First-principles data

SnSi2 [I4/mmm] by DFT (PBEsol) -> volume of the conventional unit cell 113.2 Å³, number of atoms in the cell 6
CuHg2GaS4 [I-42m] by PET-OMat-S (machine-learned potential) -> volume of the conventional unit cell (Z = 2) 364.1 Å³, volume per atom 22.75 Å³
TaNb3O10 [Pm] by MACE-MPA-0 (machine-learned potential) -> volume of the conventional unit cell 247.1 Å³, number of formula units Z 1
AlBP2 [Amm2] by PBE+D3(BJ) -> volume of the conventional unit cell (Z = 6) 437.6 Å³
CuBe2 [Fd-3m] by r2SCAN meta-GGA -> volume of the conventional unit cell 211.9 Å³, number of atoms in the cell 24
Zr3CoZn [Cmmm] by r2SCAN meta-GGA -> volume of the conventional unit cell (20 atoms) 373.6 Å³
In3Se2S2 [C2/m] by r2SCAN meta-GGA -> volume of the conventional unit cell 336.3 Å³, number of atoms in the cell 14
In3AsSeS [C2] by r2SCAN-L -> volume of the conventional unit cell (12 atoms) 283.6 Å³, volume per atom 23.63 Å³
K2PdAs2 [Cmcm] by r2SCAN meta-GGA -> volume of the conventional unit cell (20 atoms) 567.2 Å³
Pb2HfNbO6 [I4/mmm] by r2SCAN meta-GGA -> volume of the conventional unit cell (Z = 2) 274.9 Å³
Ge5Se7 [C2/m] by DFT (PBEsol) -> volume of the conventional unit cell 530.2 Å³, number of atoms in the cell 24, volume per atom 22.09 Å³
Gd2MgB4O10 [P21/c] by r2SCAN meta-GGA -> volume of the conventional unit cell (34 atoms) 314.5 Å³, volume per atom 9.250 Å³
TiZn8Si7Sb16 [I-4] by HSEsol -> volume of the conventional unit cell 1730 Å³, number of formula units Z 2
YbIrIn5 [P4/mmm] by r2SCAN meta-GGA -> volume of the conventional unit cell (Z = 1) 160.0 Å³
Ti3Si5Ge [C2] by HISS -> volume of the conventional unit cell (18 atoms) 251.1 Å³, volume per atom 13.95 Å³
TaRuRhAl [P4mm] by rev-vdW-DF2 -> volume of the conventional unit cell 58.40 Å³, number of atoms in the cell 4, volume per atom 14.60 Å³
MgZn2N2 [P-3m1] by rev-vdW-DF2 -> volume of the conventional unit cell 55.15 Å³, number of formula units Z 1
MgSc2SiO6 [R-3] by r2SCAN meta-GGA -> volume of the conventional unit cell (hexagonal axes, Z = 3) 295.1 Å³, volume per atom 9.835 Å³
Co4MnNi3B4 [Amm2] by HSE06 hybrid DFT -> volume of the conventional unit cell (Z = 2) 215.7 Å³
alpha-PbO2-type GeO2 [Pbcn] by SevenNet-0 (machine-learned potential) -> volume of the conventional unit cell (Z = 4) 114.2 Å³, volume per atom 9.513 Å³
TiO(NO3)2 [Fdd2] by r2SCAN+U+rVV10 -> volume of the conventional unit cell 886.4 Å³, number of formula units Z 8
Lu2InC [P63/mmc] by r2SCAN meta-GGA -> volume of the conventional unit cell (8 atoms) 167.5 Å³, volume per atom 20.94 Å³
Sc6Bi2SbS3 [C2/m] by HSE06 hybrid DFT -> volume of the conventional unit cell 516.0 Å³, number of formula units Z 2
HfSnS4 [P21/m] by DFT (PBEsol) -> volume of the conventional unit cell (12 atoms) 243.6 Å³